Calculated properties

When Ba2Al [I4/mmm] is calculated with r2SCAN+rVV10, the E_above_hull is 62 meV/atom, the cohesive energy per atom is 2.85 eV per atom, the density of states at the Fermi level is 0.60 per eV per atom, the band-structure Sommerfeld coefficient γ_band is 4.26 mJ/(mol K²) and the ρ_calc is 3.73 g/cm^3.

We ran r2SCAN meta-GGA on FeRh2Pd [R-3m] and found that its E_above_hull is 111 meV/atom, its cohesive energy per atom is 4.94 eV per atom, its density of states at the Fermi level is 1.30 per eV per atom, its band-structure Sommerfeld coefficient γ_band is 12.24 mJ/(mol K²) and its ρ_calc is 11.02 g/cm^3.